DFT results

- ZrO2 (No. 137): DFT (r2SCAN) electron polaron level below the CBM 0.91 eV, stabilization energy due to electron self-trapping 0.13 eV, self-trapping energy of a metal- or metalloid-centered electron polaron 0.13 eV